Simulation summary

1. B8S16 in P21/c: r2SCAN+rVV10 distance to the convex hull 12 meV/atom, atomization energy per atom 4.59 eV per atom, theoretical density 2.00 g/cm3 [experimental value: B8S16 (phase not stated): density 1.55 g/cm³ (298 K)]
2. In2GeS in I-42d: r2SCAN+rVV10 energy spacing of the two uppermost valence bands 0.00 eV
3. strontium tantalum nitride (SrTa₂N₄) in Pnma: r2SCAN+rVV10 theoretical density 9.65 g/cm3, energy above the convex hull of competing phases -50 meV/atom, atomization energy per atom 6.80 eV per atom
4. crystalline WAlC2 on amorphous HfO2: r2SCAN with HSE06 band edges (remark: a learned potential made the glass; doubtful) Schottky barrier height for holes 3.773 eV
5. AgTlTe in Pnma, +0.8% biaxial strain in the (001) plane: r²SCAN frequency of the lowest Γ-point optical mode (negative values denote imaginary frequencies) 20.28 cm⁻¹
6. intermetallic CaPd₄ in I4/m: r²SCAN mean atomic volume 16.7 Å3/atom
7. Y3Ni7P4 in C2/m: r²SCAN mean atomic volume 14.0 Å3/atom
8. ordered Ba₀.₃₇₅Ca₀.₆₂₅ in P4mm: r²SCAN minimum Ca–Ca interatomic distance 3.86 angstrom, minimum Ba–Ba interatomic distance 4.22 angstrom
9. strontium gallium tantalum oxide (SrGaTaO₅) in C2/c, La on the Sr site: r2SCAN with HSE06 band edges (remark: further charges may be stable) emission linewidth at 300 K for hole capture by the 0 charge state 0.63 eV
10. rock-salt TiN in Fm-3m, dilute Sb solute: r²SCAN (remark: it replaces Ti; with a chemical potential of -2.86 eV for the replaced atom) ΔH_sol (elemental solute reference) 5.47 eV
11. lanthanum zinc arsenide (LaZn₃As₃) in Pnma, 300 K: r²SCAN frequency below which phonons contribute 50% of κ_L in 100 nm grains 46 cm⁻¹, frequency below which phonons contribute 90% of κ_L in 100 nm grains 108 cm⁻¹
12. rubidium copper zinc fluoride (RbCuZnF₆) in Imma: HSE calculated minimum direct band gap 2.63 eV